With DFT-r2SCAN, we obtain for gadolinium disulfide (space group P2<sub>1</sub>/c, monoclinic) (at 600 K) a phonon thermal conductivity along the a axis of 1.4 W/mK, a κ<sub>lat</sub> (b axis) of 1.5 W/mK and a lattice part of the thermal conductivity along c of 1.5 W/mK.
With DFT-r2SCAN, we obtain for LaRu<sub>4</sub>Sb<sub>12</sub> (space group Im-3, cubic) a net spin moment of 0.00 μ_B/atom.
Calculations on ilmenite-type MnVO<sub>3</sub> (space group P-1, triclinic) with r²SCAN+U yield a μ_0M_s of 0.00 T and a FM stabilisation energy against the most favourable competing order of -9 meV per magnetic atom.
With derived from G0W0@HSE06, we obtain for platinum(II) sulfate (space group Im-3m, cubic) (start: HSE06) a ΔE<sub>g</sub> (G₀W₀ − HSE06) of 1.97 eV.
Calculations on CsNaMgPb (space group Ama2, orthorhombic) with DFT-PBEsol yield a volume of 39.7 Å^3/atom.
With r²SCAN+rVV10, we obtain for RbCrSnS4 (space group Pm) an avg. spin mag. moment per Cr (own + induced) of 3 μ_B.
Calculations on YAuIn<sub>3</sub> (space group I4mm, tetragonal) with DFT-r2SCAN yield a hyperbolic window width of 0.02 eV and an average imaginary part of the interband relative permittivity (800–2500 nm) of 40.
Calculations on C<sub>10</sub>H<sub>22</sub>MnN<sub>4</sub>O<sub>16</sub>P<sub>4</sub> (space group P-1, triclinic) with r²SCAN+U+rVV10 yield a 2p orbital population per N atom (occupied states) of 3.2, a band center ε_2p − E<sub>VBM</sub> of occupied N states of -6.93 eV, a 1s orbital population per H atom (occupied states) of 0.5, a band center ε_1s − E<sub>VBM</sub> of occupied H states of -7.83 eV, a 3d orbital population per Mn atom (occupied states) of 5.2 and a band center ε_3d − E<sub>VBM</sub> of occupied Mn states of -1.90 eV.
Calculations on Bi2B8O15 (space group P21) with r²SCAN shifted to the HSE06 gap yield an absorption threshold for vertical transitions at α = 1 μm⁻¹ of 6.32 eV, a computed absorption onset energy minus bandgap of 0.44 eV, an absorption threshold for vertical transitions at α = 10 μm⁻¹ of 6.46 eV, an absorption coefficient at 589 nm from direct transitions of 0.00 per μm and an ideal solar cell efficiency η (thickness L = 0.5 μm, direct absorption) of 0.0 %.
Calculations on Ti<sub>5</sub>NbRu<sub>4</sub> (space group P4/mmm, tetragonal) with DFT-r2SCAN yield a titanium 3d density of states at the Fermi energy per eV per titanium atom of 0.51, a niobium 4d density of states at the Fermi energy per eV per niobium atom of 0.90 and a ruthenium 4d density of states at the Fermi energy per eV per ruthenium atom of 0.14.
With DFT-r2SCAN, we obtain for La<sub>3</sub>Ir<sub>3</sub>Ga<sub>8</sub> (space group Immm, orthorhombic) an ε<sub>2</sub> at 0.5 eV excluding the intraband (Drude) term of 39, an ε<sub>2</sub> at 0.75 eV excluding the intraband (Drude) term of 30, an ε<sub>2</sub> at 1 eV excluding the intraband (Drude) term of 27, an ε<sub>2</sub> at 1.25 eV excluding the intraband (Drude) term of 26, an ε<sub>2</sub> at 1.5 eV excluding the intraband (Drude) term of 27 and an ε<sub>2</sub> at 2 eV excluding the intraband (Drude) term of 25.
With DFT-r2SCAN, we obtain for Ag2CuGaF6 (space group P21/c) a DOS at E<sub>F</sub> of 0.24 per eV per atom.